DFT results

## monoclinic Ta2FeSrBa4O12 [No. 8]
r2SCAN+U results
conventional cell volume (40 atoms): 602.8 Å³

## tetragonal AuCsO [No. 139]
PET-OMAD-S (machine-learned potential) results
unit cell volume (24 atoms): 622.1 Å³

## monoclinic Al2InScN4 [No. 8]
r2SCAN results
unit-cell volume (16 atoms): 164.2 Å³

## cubic IrV3 [No. 225]
r2SCAN results
volume of the unit cell (16 atoms): 212.4 Å³

## monoclinic titanium orthosilicate (TiSiO4) [No. 3]
LDA results
unit-cell volume (Z = 3): 253.7 Å³

## magnesia (MgO)
r2SCAN, at 300 K with vibrations results
volume of the conventional unit cell: 75.52 Å³
number of formula units Z: 4

## hexagonal Be4GdB [No. 191]
r2SCAN results
conventional cell volume: 133.4 Å³
number of atoms in the cell: 12

## trigonal Ge2SbGaS5 [No. 156]
LDA results
unit cell volume (9 atoms): 174.7 Å³
volume per atom: 19.41 Å³

## cubic In3Au4Cu16Tb [No. 215]
r2SCAN results
conventional cell volume: 341.3 Å³
number of atoms in the cell: 24
volume per atom: 14.22 Å³

## B2 BeCo
r2SCAN results
unit cell volume (Z = 1): 17.04 Å³

## cubic Be2NiLi [No. 225]
r2SCAN results
unit cell volume (16 atoms): 147.7 Å³
volume per atom: 9.230 Å³

## Sr2Nb2O5 [Cmcm]
r2SCAN results
unit-cell volume (108 atoms): 1530 Å³

## Na4CeHo3S8 [R-3m]
r2SCAN results
unit cell volume (hexagonal axes): 1103 Å³
number of atoms in the cell: 48
volume per atom: 22.97 Å³

## D022 niobium trialuminide
PBE results
volume of the unit cell: 127.9 Å³
number of atoms in the cell: 8

## triclinic ZrCaGeO5 [No. 2]
r2SCAN results
cell volume V (16 atoms): 212.8 Å³
volume per atom: 13.30 Å³

## orthorhombic Ru2SmB2 [No. 70]
r2SCAN results
cell volume V (Z = 8): 582.8 Å³
volume per atom: 14.57 Å³

## antifluorite Mg2Sn [Fm-3m]
HSE06 results
cell volume V (12 atoms): 309.0 Å³
volume per atom: 25.75 Å³

## hexagonal Sc2AsTe [No. 194]
r2SCAN results
unit cell volume (8 atoms): 183.0 Å³
volume per atom: 22.88 Å³

## HfZrO4 [P-4m2]
PET-OMat-S+D3(BJ) (machine-learned potential) results
volume of the conventional unit cell: 66.99 Å³
number of atoms in the cell: 6

## SmPd2O4 [I41/a]
PBE results
unit cell volume (28 atoms): 351.7 Å³
volume per atom: 12.56 Å³

## trigonal Au6MgCa2 [No. 164]
r2SCAN results
cell volume V: 186.5 Å³
number of atoms in the cell: 9

## monoclinic Ti2Tl6O6Se [No. 12]
r2SCAN+rVV10 results
cell volume V: 675.6 Å³
number of atoms in the cell: 30

## orthorhombic PdCoAs [No. 62]
r2SCAN results
unit-cell volume (12 atoms): 161.6 Å³
volume per atom: 13.47 Å³

## tetragonal MnBF5 [No. 82]
r2SCAN+U results
volume of the conventional unit cell: 168.8 Å³
number of atoms in the cell: 14
volume per atom: 12.06 Å³